Calculated properties

## Sn₃FeZr₅ (No. 193)
r2SCAN results
Curie temp.: 293 K
T_ord (mean field): 502 K
paramagnetic Curie temperature θ_p: 502 K
width of the magnon spectrum: 195 meV

## Ca2La4CoNi3 (Cm), +2% biaxial strain in the (001) plane
HSE12s results
N(E) within ~0.2 eV of E_F: 0.747 states/eV per atom
strain energy E_s: 5.111 meV atom⁻¹
average in-plane normal stress (+ tensile, − compressive): 1.358 GPa

## RhOF (No. 4)
r2SCAN results
ratio of bulk modulus to shear modulus: 2.54
longitudinal sound velocity: 5.77 km s⁻¹
shear-wave speed c_s: 2.93 km s⁻¹
Debye-averaged speed of sound: 3.28 km s⁻¹
T_Debye: 432 K
κ_L,min: 1.3 W/m·K

## V₂NbTaPbO₁₁ (No. 160)
PBEsol results
orientationally averaged effective hole mass (harmonic average): 1.836 mₑ

## BiMn₂Te (No. 187)
r2SCAN results
maximum ρλ over the transport axes: 129 ×10⁻¹⁶ Ω m²

## Pm-3m YAg(100) on P-1 HfZrO4(001) [baddeleyite (001)]
r2SCAN+rVV10 results
remark: this method failed a lab check: work of separation
work of separation: 3.06 J/m2

## WSe₆AtCl₆ (No. 2)
r2SCAN+rVV10 results
hole effective mass at 19° from [110]: 2.9 mₑ
hole effective mass at 14° from [11̄0]: 18 mₑ

## Ba2In2O5 (Ima2), N on O's site, site 4b at 0.25 0.63 0.37
r2SCAN with HSE06 band edges results
charge-state transition level (0/-) referenced to the VBM: 1.41 eV
charge-state transition level (0/-) under the CBM: 0.77 eV

## tetragonal GeO₂ (100) grown on hexagonal CdSe (101̄0)
r2SCAN+rVV10 with HSE06 band edges results
valence band lineup (GeO₂ measured from CdSe): -2.87 eV
conduction band lineup (GeO₂ measured from CdSe): -0.576 eV

## Sr₆InCrB₆O₁₈ (No. 148)
r2SCAN+SOC results
orbital moment μ_L of Cr for spins parallel to the c axis: -0.025 μB
m_L(Cr) with spins along the a direction: -0.025 μB

## C₁₈H₁₉BrO₂ (No. 4)
r2SCAN+rVV10 results
electric field gradient V_zz at Br: 72.5 ×10²¹ V/m²
η of the EFG at Br: 0.03
size of the Br NMR quadrupolar coupling C_Q: 541 MHz
maximum bromine nuclear quadrupole resonance (NQR) frequency: 271 MHz

## Ti4Fe3Pd (P4/mmm)
r2SCAN results
reflectance dip wavelength: 440 nm
reflectance at the local minimum of the reflection spectrum: 46 %

## HgC4N2H4Br2 (C2/m)
HSE06 results
computed minimum vertical gap between the valence and conduction bands: 3.43 eV
computed band gap with SOC: 3.02 eV
computed smallest direct gap including spin–orbit coupling (SOC): 3.38 eV

## Ga2V4O13 (C2/m)
r2SCAN+U results
calculated density: 4.16 g cm⁻³
signed distance to the hull of all other phases (positive above): 44 meV atom⁻¹

## IrYF₆ (No. 148), neutral F vacancy, F-rich chemical potentials
r2SCAN results
ΔE_f without atomic relaxation: 5.37 eV
Δμ_tot: 1 μB

## R-3m Bi4Te3(10-11) on P4/nmm PrOCl(001)
r2SCAN+rVV10 results
work of separation: 0.213 J/m2
shortest nearest-neighbor distance across the interface: 3.23 Å
interfacial dipole energy: -0.207 eV

## ZnGe₂(NH₃)₂(CH₃)₂S₄ (No. 24), (100)-oriented surface
r2SCAN results
surface energy: 0.1 J/m2

## 2H-AgInO₂ (No. 194)
HSE06 results
computed E_gap: 1.7 eV
observed: AgInO2 (R-3m): band gap 2.0 eV

## niobium gallium carbide MAX phase, substitutional Fe on the Ga site, 25% Fe-doped
PBEsol results
lattice parameter a: 3.094 Å
unit-cell parameter c: 13.37 Å
mean dopant-site bond length (CN = 12): 2.861 Å
relative change in volume per atom: -2.273 %

## SrIn2I8 (I422), (100) surface
r2SCAN+rVV10 results
surface energy: 0.1 J/m2

## Pt2In2O7 (Fd-3m), electrons
r2SCAN+SOC results
maximum power factor divided by relaxation time at 300 K: 19 ×10¹⁰ W/(m K² s)
maximum power factor divided by relaxation time at 600 K: 26 ×10¹⁰ W/(m K² s)
maximum power factor divided by relaxation time at 900 K: 27 ×10¹⁰ W/(m K² s)

## K₂HOCl (No. 11)
HSE06+BSE results
E_B of the lowest-lying direct exciton: 1.305 eV
energy of the lowest optically active exciton: 4.189 eV
RI at 589 nm (incl. excitons): 1.679

## CuPt₂SrSi₂ (No. 164)
MACE-MPA-0 (machine-learned potential) results
compression modulus: 100 GPa

## AgSbSe2 (I41/amd)
r2SCAN results
imaginary dielectric function ε_2 (interband only) at 3 eV: 17
imaginary dielectric function ε_2 (interband only) at 5 eV: 5.7